First-principles data

Task: estimate the SevenNet-l3i5+D3(BJ) (machine-learned potential) result for OsNbLiSi [No. 216].
Answer: lowest optical phonon at the zone centre (negative if imaginary) 159.8 cm⁻¹

Task: estimate the DFT-PBEsol result for InAgAu₂Cu [No. 156].
Answer: lowest optical phonon at the zone centre (negative if imaginary) 48.62 cm⁻¹

Task: estimate the DFT-PBEsol result for Cu₂BaO₂ [No. 141] (under +3% shear between [100] and [001]).
Answer: lowest optical phonon at the zone centre (negative if imaginary) 45.99 cm⁻¹

Q: What does DFT-PBEsol give for TeS [No. 1] (-3% biaxial strain in (001), no Poisson relaxation)?
A: The lowest optical phonon at the zone centre (negative if imaginary) is 42.61 cm⁻¹.

Task: estimate the DFT-HSE06 result for Zn₂LiRu [No. 123].
Answer: lowest optical phonon at the zone centre (negative if imaginary) 127.9 cm⁻¹

Q: What does PET-OMat-S (machine-learned potential) give for Ni₄PtPd₂Fe [No. 47]?
A: The lowest optical phonon at the zone centre (negative if imaginary) is 95.37 cm⁻¹.

Q: What does DFT-HSE06 give for AgSnSb [No. 129]?
A: The lowest optical phonon at the zone centre (negative if imaginary) is 34.64 cm⁻¹.

Q: What does PET-OMat-S (machine-learned potential) give for Co₂MnMg [No. 123] (-2.25% biaxial strain in (001), no Poisson relaxation)?
A: The lowest optical phonon at the zone centre (negative if imaginary) is 201.7 cm⁻¹.

Q: What does DFT-r2SCAN give for Mg₂Ca₂AsS₂Cl [No. 44] (in the Ca₂Mg₂AsSe₂Cl lattice)?
A: The lowest optical phonon at the zone centre (negative if imaginary) is -128.1 cm⁻¹, the mean electronic relative permittivity is 5.221 and the long-wavelength refractive index (mean over directions) is 2.285.

Task: estimate the DFT-r2SCAN result for Ba2MnO3 [Immm].
Answer: lowest optical phonon at the zone centre (negative if imaginary) 93.90 cm⁻¹

Task: estimate the DFT-r2SCAN result for Nb4N5 [I4/m] (+0.75% uniaxial strain along [100]).
Answer: lowest optical phonon at the zone centre (negative if imaginary) 121.3 cm⁻¹

Task: estimate the DFT-PBEsol result for ordered SrRu₂Si₁.₅Ge₀.₅ [No. 38].
Answer: lowest optical phonon at the zone centre (negative if imaginary) 114.9 cm⁻¹

Q: What does DFT-PBEsol give for Na2Li2SSe [P4mm]?
A: The lowest optical phonon at the zone centre (negative if imaginary) is 111.6 cm⁻¹, the mean lattice thermal conductivity at 300 K is 2.599 W/(m K), the lattice thermal conductivity across the c axis at 300 K is 2.901 W/(m K), the lattice thermal conductivity along the c axis at 300 K is 1.994 W/(m K), the mean lattice thermal conductivity at 300 K with a single isotope of each element is 2.671 W/(m K) and the mean electronic relative permittivity is 4.277.

Q: What does DFT-PBEsol give for MnSi₂ [No. 181] (in the VSi₂ lattice)?
A: The lowest optical phonon at the zone centre (negative if imaginary) is 135.3 cm⁻¹.

Task: estimate the DFT-HSE06 result for OsYNaH₆ [No. 216].
Answer: lowest optical phonon at the zone centre (negative if imaginary) 154.6 cm⁻¹

Task: estimate the DFT-PBEsol result for ordered Cd₀.₅Hg₀.₂₅Zn₀.₂₅Te [No. 156] (under +6.75% shear between [0001] and [112̄0]).
Answer: lowest optical phonon at the zone centre (negative if imaginary) 19.20 cm⁻¹

Q: What does DFT-HSE06 give for ordered CdSe₀.₂Te₀.₈ [No. 160] ((0001) in-plane biaxial strain of -2%)?
A: The lowest optical phonon at the zone centre (negative if imaginary) is 21.72 cm⁻¹.

Q: What does DFT-PBEsol give for NaCdGaTe3 [Cm]?
A: The lowest optical phonon at the zone centre (negative if imaginary) is 15.00 cm⁻¹.

Task: estimate the DFT-PBEsol result for Cu2FeSiS4 [I-42m] (remark: not the ground state).
Answer: lowest optical phonon at the zone centre (negative if imaginary) 89.32 cm⁻¹

Q: What does HSE03 give for WRu8 [I4/mmm]?
A: The lowest optical phonon at the zone centre (negative if imaginary) is 116.0 cm⁻¹.

Task: estimate the DFT-HSE06 result for Cs2TeN2 [R-3m].
Answer: lowest optical phonon at the zone centre (negative if imaginary) 51.65 cm⁻¹

Q: What does r2SCAN+rVV10 give for ordered MoS₀.₂₅Te₁.₇₅ [No. 156] (uniaxially strained by -1% along [0001])?
A: The lowest optical phonon at the zone centre (negative if imaginary) is 17.12 cm⁻¹.

Q: What does DFT-r2SCAN give for ordered In₀.₅Al₀.₅P₀.₇₅As₀.₂₅ [No. 115] (uniaxially strained by +3% along [110])?
A: The lowest optical phonon at the zone centre (negative if imaginary) is 54.20 cm⁻¹.

Task: estimate the DFT-PBEsol result for SnIn₃Ca₂ [No. 8].
Answer: lowest optical phonon at the zone centre (negative if imaginary) 41.34 cm⁻¹, electron-phonon coupling constant λ 0.583 and electrons' mean free path at 300 K 5.026 nm